| Formula | Space group | Functional | Remark | Result |
|---|---|---|---|---|
| FePdPtAu5 | Pmm2 | PET-OMat-S (machine-learned potential) | not the ground state | unit-cell volume 133.3 Å³; number of formula units Z 1 |
| MgMn2Au2Sn | Imm2 | r2SCAN meta-GGA | not the ground state | volume of the unit cell 228.6 Å³; number of atoms in the cell 12 |
| InSc2F9 | Cmmm | DFT (PBE) | - | unit cell volume 418.1 Å³; number of atoms in the cell 24 |
| Ca4TeSe3 | R-3m | PET-OMat-S+D3(BJ) (machine-learned potential) | - | unit cell volume (hexagonal axes) 641.8 Å³; number of formula units Z 3 |
| MgMnNi2 | Fm-3m | r2SCAN meta-GGA | - | conventional cell volume 205.4 Å³; number of atoms in the cell 16 |
| Mg4Pd2SnGe | P-6m2 | PET-MAD-S 1.6 (machine-learned potential) | - | cell volume 151.9 Å³; number of formula units Z 1; volume per atom 18.98 Å³ |
| Nb2WRuC4 | P3m1 | DFT (PBEsol) | - | volume of the unit cell (Z = 1) 84.82 Å³ |
| cubic perovskite CaSnO3 | - | DFT-LDA | - | unit-cell volume (Z = 1) 63.22 Å³ |
| ordered Sr0.5Ca0.5Mg2InSn | Amm2 | r2SCAN meta-GGA | - | unit cell volume (20 atoms) 545.4 Å³ |
| Ba6O5F | C2/m | r2SCAN+D3(BJ) | - | unit cell volume 503.2 Å³; number of atoms in the cell 24 |
| KLi2Bi | Pmmn | HSE06 hybrid DFT | - | unit-cell volume (8 atoms) 232.5 Å³ |
| Hf5Ge3 | P63/mcm | r2SCAN meta-GGA | - | unit cell volume 303.4 Å³; number of atoms in the cell 16 |
| La2O2(O2) | P21/c | r2SCAN meta-GGA | - | unit cell volume (Z = 2) 184.6 Å³ |
| InGaAlAs3 | P3m1 | RPBE | - | unit-cell volume (Z = 1) 158.0 Å³; volume per atom 26.34 Å³ |
| BeAlVO4 | C2/m | DFT (PBE) | - | volume of the unit cell 250.3 Å³; number of atoms in the cell 28 |
| Co2Ru4Ni6Cu3 | C2/m | DFT (PBEsol) | - | unit cell volume 343.6 Å³; number of atoms in the cell 30; volume per atom 11.45 Å³ |
| SrFe2O6 | P63/mcm | DFT (PBEsol) | not the ground state | volume of the unit cell (18 atoms) 220.7 Å³ |
| wurtzite MgSe | P63mc | r2SCAN meta-GGA | - | unit cell volume (Z = 2) 105.2 Å³ |
| YPb3 | Pm-3m | SCAN | - | volume of the conventional unit cell 112.2 Å³; number of atoms in the cell 4 |
| Ti3Mo4 | I4/mmm | EAM (force field) | - | cell volume V 227.7 Å³; number of atoms in the cell 14 |
| FeMn2 | P-3m1 | MEAM (force field) | - | unit cell volume (Z = 1) 36.70 Å³ |
| MnFe6Si | Cmmm | r2SCAN meta-GGA | - | unit cell volume 743.7 Å³; number of formula units Z 8 |
| RbCu(BF4)2 | R-3 | r2SCAN meta-GGA | - | cell volume V (hexagonal axes) 481.0 Å³; number of formula units Z 3 |
| MoBiO4 | Pnc2 | r2SCAN meta-GGA | - | unit cell volume 158.0 Å³; number of formula units Z 2 |